Q: What does DD-RSH-CAM give for a Nb_Zr center in Ti₂ZrPb₃O₉ in Cm?
A: The trap level Et − Ev (+1/0) is 3.29 eV and the trap depth Ec − Et (+1/0) is 0.71 eV.

Task: estimate the DFT-r2SCAN result for Ni₁₄MoV in P4/mmm.
Answer: atomic volume 10.9 Å³/atom